Calculated properties

1. WC-type vanadium nitride: DFT (PBEsol) cell volume (Z = 1) 16.68 Å³, volume per atom 8.338 Å³
2. SnCdAgCuSTe<sub>3</sub> (P1): N12 unit cell volume 231.8 Å³, number of formula units Z 1
3. Hf2AlO (P63/mmc): DFT (PBEsol) conventional cell volume 121.3 Å³, number of atoms in the cell 8, volume per atom 15.17 Å³
4. TaAg<sub>2</sub>LiSe<sub>4</sub> (P-42m): WC unit cell volume 233.3 Å³, number of atoms in the cell 8, volume per atom 29.16 Å³
5. InNi<sub>4</sub>Zr (F-43m): r2SCAN meta-GGA cell volume V 323.0 Å³, number of formula units Z 4
6. Cd<sub>4</sub>CCl<sub>4</sub> (I4/mmm): DFT (PBEsol) cell volume 337.7 Å³, number of atoms in the cell 18
7. Tc<sub>2</sub>NbTa (Fm-3m): DFT (PBE) cell volume V 258.2 Å³, number of atoms in the cell 16
8. Zn<sub>2</sub>LuSbO<sub>6</sub> (R3): r2SCAN meta-GGA unit cell volume (hexagonal axes) 351.0 Å³, number of formula units Z 3